PET-MAD-S 1.6 (machine-learned potential) run on orthorhombic Ag7 Cu1 [Cmmm] finished: volume of the conventional unit cell = 267.5 Å³, number of formula units Z = 2